DFT results

[r²SCAN] YSc2Ru (space group P4/mmm, #123): unscreened Drude plasma energy = 3.29 eV, minimum unscreened plasma energy over polarizations = 3.00 eV, ħω of the lowest plasmon = 13.11 eV, solar absorptance of an opaque sample = 45 %, light transmittance τv of a 10 nm layer = 30 %, spectral extent of optical hyperbolicity = 0.00 eV
[r²SCAN] Hf4ZnC2Sb (space group P-6m2, #187): N(EF) including spin-orbit coupling = 0.47 per eV per atom
[r²SCAN] (100)-oriented lead titanium oxide surface (space group P2_1/m, #11), top layer Pb, then O: mean in-plane tensile surface stress = 0.2 N/m
[PBEsol] ScHfMo4 (space group F-43m, #216): lowest zone-center optical phonon frequency (negative if imaginary) = 138.4 1/cm, electron-phonon coupling parameter = 0.380, electronic mean free path at T = 300 K = 6.648 nm
[r²SCAN] Sr2PdPtN2 (space group Pmmm, #47): intensity reflection coefficient at 450 nm = 24 %, intensity reflection coefficient at 550 nm = 27 %, intensity reflection coefficient at 633 nm = 34 %, intensity reflection coefficient at 650 nm = 38 %
[r²SCAN+rVV10] RbGd2Ag3Te5 (space group Cmcm, #63): energy offset ΔE to the next same-spin valence band = 0.00 eV
[PBEsol with spin–orbit coupling] YHfPd4Al2 (space group P-6m2, #187): ΔSC = 0.018 meV, London length λL = 50 nm, superconducting coherence length = 4200 nm, phonon-enhanced Sommerfeld coefficient = 15 mJ/(K² mol of formula units), spin-summed density of states at the Fermi energy = 0.59 per eV per atom, plasma frequency = 4.6 eV
[r²SCAN] Al2SiSe (space group I-42d): cV(298 K) = 0.538 J g⁻¹ K⁻¹
[r²SCAN+rVV10 shifted to the HSE06 gap] Tl6SI4 (space group P4/mnc, #128): computed E_onset − Eg = 0.21 eV, threshold energy for direct absorption of 10 per micrometer = 3.08 eV, direct-transition absorption coefficient α(589 nm) = 0.68 per μm, maximum theoretical PV efficiency for a 0.5-micrometer-thick absorber (direct absorption only) = 16.2 %
[HSE06 with spin–orbit coupling] Ba4AsPO (space group Cmcm, #63): σa/τ (undoped, 600 K) = 4.4e-05 ×10¹⁸ per Ω m s, σa/τ (undoped, 900 K) = 0.0042 ×10¹⁸ per Ω m s, σb/τ (undoped, 600 K) = 1.1e-05 ×10¹⁸ per Ω m s, σb/τ (undoped, 900 K) = 0.0011 ×10¹⁸ per Ω m s, ratio of c-axis electrical conductivity to relaxation time at 600 K without doping = 4.4e-05 ×10¹⁸ per Ω m s, ratio of c-axis electrical conductivity to relaxation time at 900 K without doping = 0.0042 ×10¹⁸ per Ω m s
[r²SCAN] Pd4Pt3In (space group C2/m, #12): number of 4d electrons per palladium atom in filled states = 9.3, centre of gravity of the occupied Pd 4d states with respect to the Fermi energy = -2.68 eV, number of 5d electrons per platinum atom in filled states = 9.0, centre of gravity of the occupied Pt 5d states with respect to the Fermi energy = -2.85 eV, number of 5s electrons per indium atom in filled states = 1.1, centre of gravity of the occupied In 5s states with respect to the Fermi energy = -6.57 eV
[PBEsol+DMFT] Mn2As2O7 (space group C2/m) (remark: not the ground state): largest long-lived d-shell local moment in the paramagnetic state = 4.847 μ_B, maximum short-time (τ = 0) d-shell moment = 4.862 μ_B
[r²SCAN] Rb2Zn(H2P2O7)2·2H2O (space group P-1, #2): 44 component of the elastic stiffness tensor in Voigt notation = 11.1 GPa, 55 component of the elastic stiffness tensor in Voigt notation = 7.2 GPa, 66 component of the elastic stiffness tensor in Voigt notation = 8.4 GPa, 14 component of the elastic stiffness tensor in Voigt notation = -0.2 GPa, 15 component of the elastic stiffness tensor in Voigt notation = 2.0 GPa, 16 component of the elastic stiffness tensor in Voigt notation = 6.4 GPa
[r²SCAN with HSE06 band edges] high-temperature clinoenstatite (MgSiO3) (space group C2/c), Al on Si's site: no. of unpaired e⁻ (charge +2) = 1, no. of unpaired e⁻ (charge +1) = 0.00, no. of unpaired e⁻ (charge 0) = 1, no. of unpaired e⁻ (charge -1) = 0.00
[r²SCAN+rVV10] Ag (100) on top of BaSe (100) (remark: this method failed a lab check: work of separation): work of separation W_sep = 0.74 J/m²
[HSE06] Mg2Zn2S3Te (space group P3m1, #156), F_i× center, calculated in a cell of 32 atoms: computed HOMO-LUMO gap = 0.000 eV
[r²SCAN+rVV10 shifted to the HSE06 gap] KCdPdCl6 (space group C2, #5): computed E_onset − Eg = 0.05 eV, threshold energy for direct absorption of 10 per micrometer = 3.21 eV, direct-transition absorption coefficient α(589 nm) = 0.49 per μm, maximum theoretical PV efficiency for a 0.5-micrometer-thick absorber (direct absorption only) = 10.1 %
[r²SCAN] La3InO6 (space group Cmc2_1, #36): hole mass parallel to the c-axis = 2.2 mₑ, hole eff. mass (b direction) = 5.3 mₑ, a-axis hole effective mass = 16 mₑ
[PBEsol] NbW3CN3 (space group Pmm2, #25): heat of formation = -0.59 eV/atom
[PBEsol] MgHg2Se2Te (space group Imm2, #44): lowest zone-center optical phonon frequency (negative if imaginary) = 23.39 1/cm
[r²SCAN] (110)-oriented SrIrP surface (space group P2_13, #198), top layer half a plane of Sr, then SrIrP: Δz of surface Sr (positive away from the slab center) = -0.24 Å
[HSE06 with spin–orbit coupling] Al0.75In0.25N/AlN heterojunction grown on Al0.75Ga0.25N(10−10): computed band gap of the second layer = 5.57 eV
[r²SCAN+rVV10] LiAg2UCl8 (space group P2/m, #10): mean atomic volume = 24.7 Å^3/atom
[r²SCAN] Sc5HfCu6 (space group Cmmm, #65): ε″ (interband, 3 eV) = 8.3, ε″ (interband, 5 eV) = 7.1